DFT results

GGA-PBEsol run on Fe₇Co (Immm, orthorhombic) finished: cell volume V = 174.9 Å³, number of atoms in the cell = 16, volume per atom = 10.93 Å³
GGA-PBEsol run on Hf₄InGaC₂ (P6̄m2, hexagonal) finished: cell volume V = 132.5 Å³, number of atoms in the cell = 8
GAM run on B₆PN₃Sb₂ (P3m1, trigonal) finished: cell volume V = 123.6 Å³, number of atoms in the cell = 12
r²SCAN run on Y₂Sc₂ZrP₃ (P2₁/c, monoclinic) finished: cell volume V (Z = 4) = 646.4 Å³
GGA-PBEsol run on ZrTi₃Si₂ (Fmm2, orthorhombic) finished: cell volume V = 386.1 Å³, number of atoms in the cell = 24, volume per atom = 16.09 Å³
r²SCAN run on Mg₃(BO₃)(OH)₂F (Pm, monoclinic) finished: cell volume V (24 atoms) = 216.2 Å³
PBE+U run on Mg₃FeSi₂O₈ (Pmc2₁, orthorhombic) finished: cell volume V (28 atoms) = 304.4 Å³
GGA-PBEsol run on SnCdS₂ (P4/mmm, tetragonal) finished: cell volume V (Z = 1) = 86.23 Å³
MS-PBEl run on rock-salt ScS (Fm-3m) finished: cell volume V (Z = 4) = 143.7 Å³
r2SCAN+rVV10 run on Ni (Im3̄m, cubic) finished: cell volume V = 20.99 Å³, number of atoms in the cell = 2
PET-OMat-S (machine-learned potential) run on NiPtCu₆ (P4/mmm, tetragonal) finished: cell volume V = 97.56 Å³, number of atoms in the cell = 8
r2SCAN+D3(BJ) run on BiSb₃P₄Se₄ (P1, triclinic) finished: cell volume V (Z = 1) = 339.8 Å³
SevenNet-0 (machine-learned potential) run on Li₇Cu (Fm3̄m, cubic) finished: cell volume V = 551.8 Å³, number of formula units Z = 4, volume per atom = 17.24 Å³
r²SCAN run on AgAsO₃ (R3̄, rhombohedral) finished: cell volume V (hexagonal axes) = 357.6 Å³, number of atoms in the cell = 30
vdW-DF2 run on defect chalcopyrite HgIn₂Te₄ finished: cell volume V = 569.0 Å³, number of atoms in the cell = 14, volume per atom = 40.64 Å³
r²SCAN run on Pb₄Sn₂S₃Se₃ (Cm, monoclinic) finished: cell volume V = 667.9 Å³, number of atoms in the cell = 24, volume per atom = 27.83 Å³
GGA-PBE run on fcc Ag finished: cell volume V (4 atoms) = 71.46 Å³
r²SCAN run on Ca₅Si₂N₆ (C2/m, monoclinic) finished: cell volume V = 734.8 Å³, number of atoms in the cell = 52
r²SCAN run on SrZrF₅ (C2/c, monoclinic) finished: cell volume V (28 atoms) = 508.2 Å³
GGA-PBE run on HfCo₃B₂ (P6/mmm, hexagonal) finished: cell volume V (Z = 1) = 61.50 Å³
r2SCAN+rVV10 run on Na₃Y₂PuSe₆ (C2/m, monoclinic) finished: cell volume V (24 atoms) = 613.7 Å³
r2SCAN+rVV10 run on Mg(ClO₄)₂ (R3̄, rhombohedral) finished: cell volume V (hexagonal axes, Z = 3) = 424.4 Å³
revPBE0 run on ferroelectric LiNbO3 (R3c) finished: cell volume V (hexagonal axes, 30 atoms) = 321.3 Å³
r²SCAN run on InSb₂GaAlAs₅ (Cm, monoclinic) finished: cell volume V = 548.9 Å³, number of formula units Z = 2